| crystal | theory | work of separation [J/m²] | shortest distance across [Å] | interface dipole [eV] |
|---|---|---|---|---|
| SrHfO$_3$ (001) on a P (010) substrate | r2SCAN+rVV10 | 0.411 | 2.85 | 0.0750 |